When TaNbN2 (space group Cm) is calculated with DFT-PBE, the cell volume (24 atoms) is 262.6 Å³. We ran DFT-HSE06 on AgCu4LuS4 (space group #13) and found that its cell volume is 352.0 Å³ and its number of formula units Z is 2. We ran DFT-HSE06 on Y4C2SbP (space group P-6m2) and found that its cell volume is 167.1 Å³, its number of atoms in the cell is 8 and its volume per atom is 20.89 Å³. When B4HfY (space group #71) is calculated with mBEEF, the cell volume is 129.2 Å³, the number of formula units Z is 2 and the volume per atom is 10.77 Å³.